1. NaCu3Te2 (R-3m), mobile holes (h⁺): r2SCAN+SOC (remark: The undoped crystal's own electrons and holes change the coefficient by 10 μV/K or more up to 10¹⁸ per cm³ at 600 K and up to 10¹⁹ at 900 K, and the second set's often at heavier doping and lower temperature too. Those values, of which some even have their sign reversed, hang on the gap, and on giving electrons and holes the same relaxation time. r2SCAN usually makes a gap too narrow. HSE06 gives these bands a gap of 0.79 eV) thermopower at 900 K for a doping level of 1e+18 cm⁻³ -152 μV K⁻¹, thermopower at 900 K for a doping level of 1e+19 cm⁻³ 269 μV K⁻¹, thermopower at 900 K for a doping level of 1e+20 cm⁻³ 262 μV K⁻¹, thermopower at 900 K for a doping level of 1e+21 cm⁻³ 161 μV K⁻¹
2. PbTi(PO4)2 (C2/c), mobile holes (h⁺): r2SCAN+SOC thermopower at 900 K for a doping level of 1e+18 cm⁻³ 794 μV K⁻¹, thermopower at 900 K for a doping level of 1e+19 cm⁻³ 596 μV K⁻¹, thermopower at 900 K for a doping level of 1e+20 cm⁻³ 398 μV K⁻¹, thermopower at 900 K for a doping level of 1e+21 cm⁻³ 199 μV K⁻¹